Calculated properties

In2Ga4O9 (P-1, triclinic)
functional: r2SCAN
total magnetic moment: 0.00 μB per formula unit

AuCu3-type YbSn3
functional: r2SCAN
total magnetic moment per formula unit: 0.00 μB

Fe2CoPt (Amm2, orthorhombic)
functional: LDA
remark: another spin order may be lower
total spin moment: 7.24 μB per formula unit

LuFe2 (P6_3/mmc, hexagonal)
functional: r2SCAN
magnetic moment: 3.83 μB per formula unit